Formula & Space group & Method & Result \\
\hline
La8As3PS4 & R-3m & r²SCAN+rVV10 & cell volume (hexagonal axes) 1302 Å³; number of formula units Z 3; volume per atom 27.12 Å³ \\
Hg2Zn2SeTe3 & P3m1 & HSE & volume of the unit cell 245.7 Å³; number of formula units Z 1 \\
CsLiMgH4 & P4/nmm & r²SCAN & cell volume V 209.0 Å³; number of formula units Z 2 \\
wurtzite MgTe & - & r²SCAN+rVV10 & unit cell volume (4 atoms) 133.7 Å³ \\
Sc2Nd2BaO7 & P42/mnm & r²SCAN & unit cell volume (Z = 4) 685.4 Å³; volume per atom 14.28 Å³ \\
Zr3O & R-3c & r²SCAN & unit-cell volume (hexagonal axes) 431.8 Å³; number of atoms in the cell 24 \\
AsGaAlP3 & P3m1 & PET-OMat-S (machine-learned potential) & cell volume 134.8 Å³; number of atoms in the cell 6 \\
Sn3Pd12Sb & Pmm2 & GGA-PBE & unit cell volume (Z = 1) 263.7 Å³ \\
Nb3Pb2CaO9 & P-3m1 & MACE-MPA-0 (machine-learned potential) & unit cell volume 205.0 Å³; number of atoms in the cell 15 \\
GaSb & R-3m & GGA-PBE & volume of the conventional unit cell (hexagonal axes) 370.3 Å³; number of atoms in the cell 12 \\
SnAu & Fm-3m & PET-OMAD-S (machine-learned potential) & volume of the conventional unit cell 181.9 Å³; number of formula units Z 4 \\
Zn24Ca7GeO32 & P1 & MS2 & unit-cell volume 827.5 Å³; number of formula units Z 1 \\
RbTl2MnCl6 & P21/c & r²SCAN+U+rVV10 & volume of the unit cell 574.8 Å³; number of formula units Z 2 \\
wurtzite ZnO & P63mc & GGA-PBE & unit cell volume (4 atoms) 49.62 Å³; volume per atom 12.41 Å³ \\
Sn2GeAs4 & Pc & r²SCAN+rVV10 & unit cell volume (14 atoms) 364.3 Å³ \\
CoVHf2 & P4/mmm & MACE-MPA-0 (machine-learned potential) & volume of the conventional unit cell 67.14 Å³; number of formula units Z 1 \\